Computed values

crystal & symmetry & method & result \\
\hline
MgYScIn & F$\bar{4}$3m & r2SCAN+rVV10 & volume of the unit cell 387.5 Å³; number of formula units Z 4 \\
NaAuS$_{2}$ & Pmmm & DFT-PBEsol & volume of the unit cell 89.64 Å³; number of atoms in the cell 4 \\